Calculated properties

According to DFT-r2SCAN, GaMn6HfGe5 (space group P6mm, hexagonal) has a B_0 of 144 GPa.
According to DFT-r2SCAN, Ga3AlAs3Bi (space group R3m) has an enthalpy of formation of -0.33 eV per atom.
According to r2SCAN+U shifted to the HSE06 gap, Ni9O10 (space group P-1, triclinic) has a calculated onset energy in excess of the band gap E_g of 0.17 eV, a threshold energy for direct absorption of 10 per micrometer of 2.27 eV, a direct absorption coefficient at 589 nm of 5.5 per μm and an ideal solar conversion efficiency of a 0.5 micron thick PV cell without phonon-assisted absorption of 20.3 %.
At the r2SCAN + spin-orbit coupling level, holes in SrZn2N2 (space group P-3m1) (remark: The undoped crystal's own electrons and holes change the coefficient by 10 μV/K or more up to 10¹⁸ per cm³ at 900 K, and the second set's often at heavier doping and lower temperature too. Those values hang on the gap, and on giving electrons and holes the same relaxation time. r2SCAN usually makes a gap too narrow. HSE06 gives these bands a gap of 1.65 eV) shows a peak τ-scaled power factor σS²/τ at 300 K under the constraint abs(S) ≥ 100 μV K⁻¹ of 10 ×10¹⁰ W/(m K² s).
At the HSE06 + spin-orbit coupling level, negative charge carriers (e⁻) in SnCaO3 (space group Imma, orthorhombic) shows a 300 K Seebeck coefficient when doped to 1e+18 carriers per cubic centimeter of -364 uV/K, a 300 K Seebeck coefficient when doped to 1e+19 carriers per cubic centimeter of -178 uV/K and a 300 K Seebeck coefficient when doped to 1e+20 carriers per cubic centimeter of -52 uV/K.
According to DFT-r2SCAN, SrAl2TiO6 (space group C2/c) has an Al 3p orbital occupancy per atom of 0.7, a band center ε_3p − E_VBM of occupied Al states of -3.23 eV, a Ti 3d orbital occupancy per atom of 2.1, a band center ε_3d − E_VBM of occupied Ti states of -2.74 eV, an O 2p orbital occupancy per atom of 5.1 and a band center ε_2p − E_VBM of occupied O states of -2.08 eV.
According to DFT-r2SCAN, 4H-SiC has a hole Fröhlich coupling constant of 0.61 and a Fröhlich coupling constant α_e of 0.33.
According to PET-OMat-S (machine-learned potential), WNi4Al3 (space group I4/mmm) (remark: without LO-TO splitting) has a highest-frequency Γ mode without LO–TO splitting of 349 1/cm.
According to DFT-HSE06, NiAgPd2Au2 (space group P3m1) has a net magnetic moment μ of 0.17 Bohr magnetons per atom.
According to MACE-MPA-0 (machine-learned potential), Al2Cu3AgNi (space group Cm, monoclinic) has a VRH shear modulus G of 39.12 GPa, an isotropic Young's modulus in the Voigt–Reuss–Hill (VRH) scheme of 106.3 GPa, a maximum phonon frequency at Γ (simulation cell) of 298.0 1/cm, a ν_VRH of 0.359, a polycrystalline P-wave velocity of 4.905 km/s and a transverse elastic wave velocity in the polycrystal of 2.300 km/s.
At the DFT-r2SCAN level, a neutral H interstitial in Ti4TaC4 (space group I4/m) (36-atom cell) shows a largest displacement magnitude among host-lattice atoms of 0.062 Å.
According to DFT-r2SCAN, BiPt3IrHfSc3Sb3 (space group R3m, rhombohedral) has a shear modulus of elasticity of 60 GPa and a Young's modulus of 156 GPa.
According to DFT-r2SCAN, the O 1s core level of hexagonal Li2O2 (space group P63/mmc) (reference: IrO2, in space group 136) has a binding energy with respect to the top of the valence band of 530.78 eV, a core-level binding energy shift of 0.78 eV, an initial-state contribution to the binding energy shift of -1.44 eV and a screening contribution to ΔE_B of 2.22 eV.
At the DFT-PBEsol level, Hf3Zr2N4 (space group C2/m) shows a shear modulus of elasticity of 125 GPa and a Young's modulus of 317 GPa.
According to r2SCAN+rVV10, the (100) surface of sulvanite-type Cu3VTe4 (space group P-43m) has a γ_surf of 0.58 J m-2.
According to r2SCAN with HSE06 band edges, In on the La site (In_{La}) in Ruddlesden–Popper In2La2BaO7 (in the growth limit that most favours this defect) has a formation energy at the VBM for charge state 0 of 0.93 eV, a formation energy at the VBM for charge state -1 of 4.74 eV and a formation energy at the VBM for charge state -2 of 7.49 eV.
At the r2SCAN+rVV10 level, BaLi2GeSe3S (space group Cm, monoclinic) shows a principal component of the electric field gradient at the sulfur site of 14.2 ×10²¹ V/m², an asymmetry parameter of the electric field gradient at S of 0.04, an absolute value of eQV_zz/h at the sulfur nucleus of 23.8 MHz and a highest zero-field quadrupole resonance frequency of the S nuclei of 11.9 MHz.
According to DFT-HSE06, vacancy-mediated Si diffusion on the B sublattice in zinc-blende BN (q=-2) (remark: this method missed its lab check) has a 3D migration barrier of 3.87 eV.
According to DFT-HSE06, Ti2MnMgO6 (space group R3, rhombohedral) has a net magnetic moment μ of 0.00 Bohr magnetons per atom.
According to DFT-r2SCAN, Na2TiB2O6 (space group C2/m, monoclinic) has a calculated energy gap of 2.78 eV.
According to DFT-r2SCAN, α-Ti (space group P63/mmc, hexagonal) has a B_0 of 118 GPa. Experiment gives it a bulk modulus of 108.4 GPa (α).
At the r2SCAN + spin-orbit coupling level, p-type transport in TlAu3Rb2 (space group Pmma, orthorhombic) (remark: The undoped crystal's own electrons and holes change the coefficient by 10 μV/K or more up to 10²⁰ per cm³ at 300 K, up to 10²⁰ at 600 K and up to 10²¹ at 900 K, and the second set's often at heavier doping and lower temperature too. Those values, of which some even have their sign reversed, hang on the overlap, and on giving electrons and holes the same relaxation time. r2SCAN can close a real gap. HSE06 gives these bands no gap) shows a 300 K Seebeck coefficient when doped to 1e+18 carriers per cubic centimeter of 0 uV/K, a 300 K Seebeck coefficient when doped to 1e+19 carriers per cubic centimeter of 0 uV/K, a 300 K Seebeck coefficient when doped to 1e+20 carriers per cubic centimeter of 2 uV/K and a 300 K Seebeck coefficient when doped to 1e+21 carriers per cubic centimeter of 11 uV/K.
At the DFT-r2SCAN level, Mo2AlAgO8 (space group C2/c, monoclinic) shows an electron DOS mass m_de of 6.3 m_e, an effective DOS N_c (T = 300 K) of 4e+20 cm⁻³, an energy offset of the second conduction band from the first of 0.00 eV, a hole effective mass of 10 m_e, a hole DOS mass m_dh of 14 m_e and an effective valence band density of states (300 K) of 1.3e+21 cm⁻³.
According to a hydrogen-like model (on r2SCAN+rVV10's band mass), a Na interstitial (Na_{i}) in In4SbAs3 (space group P-43m, cubic) (remark: a hydrogen-like estimate) has a depth of the donor charge transition level from the CBM of 0.00 eV and a deepest defect level measured from the nearest band edge of 0.00 eV.
According to r2SCAN+rVV10, LiFr2PS4 (space group Fddd, orthorhombic) has an energy above the ground-state hull of 0.0 meV per atom, a ρ_calc of 4.18 g/cm³ and a heat of formation with spin-orbit effects included of -1.162 eV per atom.
According to r2SCAN+rVV10, Ga2GeSb (space group I-42d, tetragonal) has a R(450 nm) of 29 %, a R(550 nm) of 25 %, a R(633 nm) of 16 % and a R(650 nm) of 18 %.
According to r2SCAN+rVV10, Yb2KCsP2 (space group P4mm, tetragonal) has an energy above the ground-state hull of 67 meV per atom, a crystal binding energy relative to isolated atoms of 3.18 eV per atom, a ρ_calc of 5.04 g/cm³ and a heat of formation with spin-orbit effects included of -0.949 eV per atom.
At the DFT-r2SCAN level, IrFe14Cr (space group Cmmm, orthorhombic) shows a calculated energy gap including spin-orbit interaction of 0.00 eV.
According to r2SCAN+rVV10, P4O6 (space group I-4) has a ρ_calc of 2.21 g/cm³ and a crystal binding energy relative to isolated atoms of 4.74 eV per atom. In experiments on P4O6 (P21/m), the density is 2.135 g/cm³ (294 K, dilatometry) and the cohesive energy is 4393.7 kJ/mol, or 4.5538 eV per atom (enthalpy of atomisation at 298 K).
According to DFT-r2SCAN, La2Pt3Ge (space group Fmmm) has a CIE L* of 73, an a* coordinate in CIELAB color space of 7, a CIELAB yellow-blue coordinate b* of 0.00 and a C* of 7.
According to DFT-PBEsol, Ag2AuTe2 (space group C2/m, monoclinic) has an optical reflectivity at a wavelength of 589 nm of 54.24 %, a refractive index at 589 nm of 2.676, an optical extinction coefficient at a wavelength of 589 nm of 3.143, a refractive index at 193 nm of 1.212 and an optical extinction coefficient at a wavelength of 193 nm of 1.781.
According to DFT-r2SCAN, AlCdCe3S7 (space group P63, hexagonal) has an enthalpy of formation of -1.91 eV per atom.